Computed values

Task: estimate the DFT-LDA result for Ca2CdO3 (C2/c) (remark: doubtful: it includes the strain energy of another functional's geometry).
Answer: ΔHf -2.63 eV/atom

Q: What does HSE06 hybrid DFT give for W 4f7/2 core electrons in C40 WAl2?
A: The binding energy relative to the Fermi level is 30.10 eV.

Task: estimate the r2SCAN meta-GGA result for Ti8Sn4ON3 (P-3m1).
Answer: Ti-3d N(EF) per eV per Ti atom 1.31, Sn-5s N(EF) per eV per Sn atom 0.035, Sn-5p N(EF) per eV per Sn atom 0.23, O-2p N(EF) per eV per O atom 0.12 and N-2p N(EF) per eV per N atom 0.068

Q: What does GGA-PBEsol give for KAgF6 (R-3m)?
A: The θD from the mean sound velocity is 185.1 K.

Task: estimate the HSE06 hybrid DFT result for KYCu2Sb2 (P-3m1).
Answer: calculated band gap Eg 0.00 eV

Task: estimate the r2SCAN meta-GGA result for the v_P–S_P pair in zinc blende InP (remark: the host may rearrange around S_P–v_P(0)).
Answer: metastable (+/0) level relative to the valence band maximum 0.42 eV

Task: estimate the HISS result for ScLa2Al2 (Cmmm).
Answer: calculated band gap Eg 0.00 eV

Task: estimate the r2SCAN+U result for BaFe2(PO4)2 (P1).
Answer: 24 component of the elastic stiffness tensor in Voigt notation 5.9 GPa, 25 component of the elastic stiffness tensor in Voigt notation 2.1 GPa, 26 component of the elastic stiffness tensor in Voigt notation -2.0 GPa, 34 component of the elastic stiffness tensor in Voigt notation 0.6 GPa, 35 component of the elastic stiffness tensor in Voigt notation 2.0 GPa and 36 component of the elastic stiffness tensor in Voigt notation -0.5 GPa

Task: estimate the r2SCAN+rVV10 result for hexagonal BN(0001)/rhombohedral RbLaO2(0001).
Answer: interfacial work of separation 0.19 J m⁻², shortest distance across the interface 3.35 Å and interface dipole -0.02 eV

Task: estimate the r2SCAN+rVV10 result for BiAuO(SO4) (P21/c).
Answer: crystallographic density Dx 7.21 g/cm^3, formation energy ΔEcp relative to the most competing phases 93 meV per atom and cohesive energy Ec 4.14 eV/atom

Q: What does r2SCAN+D3(BJ) give for InGaS2 (R3m) (-1% uniaxial strain along [0001])?
A: The minimum optical phonon frequency ω_min at the Γ point (imaginary modes negative) is 23.58 cm-1.

Task: estimate the r2SCAN meta-GGA result for Ca2In5Bi (Pbam).
Answer: Ca-3d N(EF) per eV per Ca atom 0.35, In-5s N(EF) per eV per In atom 0.10, In-5p N(EF) per eV per In atom 0.36, Bi-6s N(EF) per eV per Bi atom 0.047 and Bi-6p N(EF) per eV per Bi atom 0.30

Task: estimate the r2SCAN+rVV10 shifted to the HSE06 gap result for CsRbPbCl4 (I4mm).
Answer: direct absorption onset at α = 1 μm⁻¹ 3.35 eV, calculated E_onset − Eg 0.00 eV, direct absorption onset at α = 10 μm⁻¹ 3.89 eV, α at 589 nm (direct transitions only) 0.00 per μm and maximum theoretical PV efficiency for a 0.5-micrometer-thick absorber (direct absorption only) 2.0 %

Task: estimate the r2SCAN meta-GGA result for HfNiCuIn (F-43m).
Answer: minimum optical phonon frequency ω_min at the Γ point (imaginary modes negative) 128.9 cm-1

Task: estimate the r2SCAN+rVV10 result for KCdScBr6 (P-31c).
Answer: principal component of the electric field gradient at the scandium site -0.26 ×10²¹ V/m², (Vxx − Vyy)/Vzz at the Sc site 0.00, unsigned quadrupole coupling constant (QCC) of Sc 1.38 MHz, highest zero-field quadrupole resonance frequency of the Sc nuclei 0.296 MHz, principal component of the electric field gradient at the bromine site -13.8 ×10²¹ V/m² and (Vxx − Vyy)/Vzz at the Br site 0.41

Q: What does r2SCAN meta-GGA give for Y10PtIn3 (P63/mmc)?
A: The Y-4d N(EF) per eV per Y atom is 0.70, the Pt-5d N(EF) per eV per Pt atom is 0.087, the In-5s N(EF) per eV per In atom is 0.014 and the In-5p N(EF) per eV per In atom is 0.31.